With r²SCAN, we obtain for tantalum palladium sulfide (TaPdS<sub>2</sub>) in P-6m2 (on the lattice of VPdS2) a ρλ perpendicular to the c-axis of 15.92 10⁻¹⁶ Ω m² and a ρ × λ parallel to the c axis of 21.42 10⁻¹⁶ Ω m².